Simulation summary

NaBaMgGeN3 (space group C2/m), (11-2) slab by r²SCAN -> surface formation energy 0.77 J/m2